Cu2O [Pn-3m], Zn substituting for Cu, 1 in 16; PBEsol; lattice parameter along the a axis 4.259 Å; average distance from the dopant site to its 2 nearest neighbors 1.963 Å; lattice volume change on a per-atom basis 0.657 %
tetragonal LiZnGaP₂ [#115]; r2SCAN+rVV10; density ρ 3.94 g/cm^3; signed distance to the hull of all other phases (positive above) 79 meV/atom; cohesion energy 3.20 eV per atom
VNbC2 [P-6m2]; PBEsol; frequency of the lowest Γ-point optical mode (negative values denote imaginary frequencies) 282.9 cm^-1; phonon-limited basal-plane resistivity at 300 K 38.79 μΩ-cm; phonon-limited electrical resistivity ρc at 300 K 13.82 μΩ-cm; λe-ph 1.080; electronic mean free path at T = 300 K 4.186 nm
triclinic Cs₃Ag₃F₁₃ [#2]; r2SCAN+rVV10; volume per atom 18.0 Å³/atom